DFT results

With SevenNet-0 (machine-learned potential), we obtain for monoclinic Sc5NO5 [C2/m, No. 12] a unit cell volume of 261.6 Å³ and a number of atoms in the cell of 22.

With DFT-PBEsol, we obtain for orthorhombic Co6GeSi5 [Pmm2, No. 25] a unit-cell volume of 133.5 Å³ and a number of atoms in the cell of 12.